First-principles data

Cl1 Cr1 O4 Sr2 (Pbcm, #57)
functional: r²SCAN+U
magnitude of the Cl quadrupole coupling constant: 5.44 MHz
frequency of the uppermost Cl NQR line: 2.79 MHz

Ba2 Cs1 I1 O6 (R3, #146)
functional: HSE06+BSE
EB of the lowest-lying direct exciton: 1.476 eV
index of refraction at 589 nm (excitons included): 1.876

Ag1 I3 O9 Pd1 (P-1, #2)
functional: r²SCAN, corrected for spin-orbit coupling
formation energy: -0.29 eV atom⁻¹

hafnium tantalum carbide (HfTa4C5) (I4/m, #87)
functional: DFT-r2SCAN
magnetic moment: 0.00 Bohr magnetons per atom

cubic KBr(100) on top of tetragonal Rb2HgO2(001)
functional: r²SCAN+rVV10
ideal work of separation: 0.185 J m⁻²
shortest distance across the interface: 2.64 Å
interface dipole (ID): 0.924 eV

cubic YSe(100) contact on PbFCl-type NdSF(001)
functional: r²SCAN+rVV10 with HSE06 band edges
remark: this method failed a lab check: a barrier's change between two metals on one substrate; 4f levels left out
n-type barrier height: -0.357 eV
p-type barrier height: 2.41 eV

bismuth telluride (Bi2Te3) (C2/m, #12), CB electrons
functional: HSE06 + SOC
Seebeck coefficient at 300 K and a carrier concentration of 1e+18 cm⁻³: -240 μV/K
Seebeck coefficient at 300 K and a carrier concentration of 1e+19 cm⁻³: -182 μV/K
Seebeck coefficient at 300 K and a carrier concentration of 1e+20 cm⁻³: -57 μV/K
Seebeck coefficient at 300 K and a carrier concentration of 1e+21 cm⁻³: -13 μV/K

hafnium tantalum niobium carbide (HfTa4NbC6) (P3m1, #156)
functional: PET-MAD-S 1.6 (machine-learned potential)
formation energy: -0.80 eV atom⁻¹

ordered HgTe0.5S0.5 (R3m, #160)
functional: r²SCAN+rVV10
mass density: 7.75 g cm⁻³

orthorhombic Rh2O3(001) covered by rhombohedral NdAlO3(11-20), coincidence cell 4
functional: r²SCAN+rVV10 with HSE06 band edges
remark: 4f levels left out
valence band lineup (film measured from the substrate): -1.36 eV
conduction band lineup (film measured from the substrate): 1.75 eV

palladium mercury arsenide (Pd5HgAs) (P4/mmm, #123)
functional: DFT-r2SCAN
palladium 4d occupation number per atom: 9.3
occupied Pd 4d band centre relative to EF: -2.55 eV
mercury 5d occupation number per atom: 9.9
occupied Hg 5d band centre relative to EF: -7.21 eV
arsenic 4s occupation number per atom: 1.6
occupied As 4s band centre relative to EF: -12.19 eV

Y5In2Ga2 intermetallic (Cmce, #64)
functional: DFT-r2SCAN
imaginary dielectric function ε2 (interband only) at 3 eV: 8.9
imaginary dielectric function ε2 (interband only) at 5 eV: 8.2

ordered In0.5Ga0.5Sb2 (Cm, #8)
functional: r²SCAN+rVV10
formation energy: -0.11 eV atom⁻¹

ytterbium copper molybdenum oxide (YbCu2Mo3O12) (P21/m, #11)
functional: r²SCAN+U
Bader partial charge averaged over Yb sites: 2.16 e
Bader partial charge averaged over Cu sites: 1.16 e
Bader partial charge averaged over Mo sites: 2.78 e
Bader partial charge averaged over O sites: -1.07 e

BaCo2Si2 (I4/mmm)
functional: DFT-r2SCAN
bare intraband plasma frequency ħω_p: 3.01 eV
minimum unscreened ħω_p over polarizations: 2.68 eV
ħω of the lowest plasmon: 12.81 eV
opaque-surface solar absorptance α_sol: 51 %
daylight transmittance of a 10 nm film: 41 %
width of the hyperbolic frequency range: 0.00 eV

sodium cadmium antimonide (NaCdSb) (Pnma, #62)
functional: HSE06 + SOC
a-axis Seebeck coefficient αa (undoped, T = 300 K): 704 μV/K
a-axis Seebeck coefficient αa (undoped, T = 600 K): 337 μV/K
a-axis Seebeck coefficient αa (undoped, T = 900 K): 206 μV/K
Seebeck coefficient along b at zero doping and T = 300 K: -594 μV/K
Seebeck coefficient along b at zero doping and T = 600 K: -371 μV/K
Seebeck coefficient along b at zero doping and T = 900 K: -271 μV/K